First-principles data

Compound; Space group; System; Functional; Remark; Formation energy [eV]
In7GaSe8; -; neutral Se vacancy (site 1 of 4) in a sheet, 32-atom cell, from the pure elements; r2SCAN+D3(BJ)-ATM; doubtful: it includes the strain energy of another functional's geometry; 2.94
Ca3Cu2Zn2P4; P-3m1; neutral H interstitial, 44-atom cell, from the pure elements; HSE06 hybrid DFT; doubtful: it includes the strain energy of another functional's geometry; 1.14
YNbN2; P63/mmc; neutral N vacancy, N-rich; r2SCAN meta-GGA; -; 4.26
Zr4Pt2N; Fd-3m; neutral Zr vacancy defect (Vac_Zr), site 48f at 0.44 0.12 0.12, Zr-rich; r2SCAN meta-GGA; -; 3.63
SrBi2O6; P6_3/mcm; neutral O vacancy defect (Vac_O), 36-atom cell, from the pure elements; r2SCAN+D3(BJ)-ATM; -; 1.80
Ga2PAs; P21/m; neutral As vacancy, 32-atom cell, from the pure elements; r2SCAN meta-GGA; -; 2.74
TiVO3; R-3; neutral O vacancy, O-rich; r2SCAN meta-GGA; -; 6.17
Zr2Cu2Si2AsP; P4mm; neutral As vacancy, 32-atom cell, from the pure elements; HSE06 hybrid DFT; doubtful: it includes the strain energy of another functional's geometry; 2.62